First-principles data

Mg2Zr3In3 in C222, no. 21 by MACE-MPA-0 (machine-learned potential) → cell volume (16 atoms) 357.2 Å³
MgNi3C in Pm-3m, no. 221 by r2SCAN → cell volume 54.15 Å³, number of formula units Z 1, volume per atom 10.83 Å³
Na3CrCl6 in P-31c, no. 163 by r2SCAN+U → cell volume 482.6 Å³, number of formula units Z 2
Au in Fm-3m by PBE → cell volume (4 atoms) 71.73 Å³, volume per atom 17.93 Å³
WRhPt in I4mm, no. 107 by SevenNet-l3i5 (machine-learned potential) → cell volume 92.20 Å³, number of atoms in the cell 6, volume per atom 15.37 Å³
LiBe4AlN4 in C2/c, no. 15 by r2SCAN → cell volume (40 atoms) 277.6 Å³
MgCdZnO3 in P21, no. 4 by PBEsol (remark: doubtful: it relaxed to a cell whose proportions differ from the given one's by over 8%) → cell volume (Z = 2) 157.0 Å³
Rb2TlSbBr6 in Fm-3m, no. 225 by r2SCAN+rVV10 → cell volume (40 atoms) 1582 Å³
Ga5AlN6 in P3m1, no. 156 by GFN1-xTB (tight binding) → cell volume 154.3 Å³, number of formula units Z 1
TiV4C5 in R-3m by r2SCAN → cell volume (hexagonal axes) 273.6 Å³, number of formula units Z 3, volume per atom 9.120 Å³
Ta5MoTe4 in Cmmm, no. 65 by LDA → cell volume 422.8 Å³, number of formula units Z 2, volume per atom 21.14 Å³
CaCrO2 in P4/mmm, no. 123 by PET-OMat-S (machine-learned potential) → cell volume 51.89 Å³, number of formula units Z 1
CoNi in P-6m2, no. 187 by PBEsol → cell volume 20.77 Å³, number of atoms in the cell 2
Ca2Ta2O6F in Fd-3m, no. 227 by r2SCAN → cell volume (88 atoms) 1104 Å³
AlAu in R-3m, no. 166 by PBEsol → cell volume (hexagonal axes) 100.3 Å³, number of formula units Z 3, volume per atom 16.72 Å³
cobalt monogermanide in F-43m, no. 216 by LDA → cell volume (Z = 4) 135.2 Å³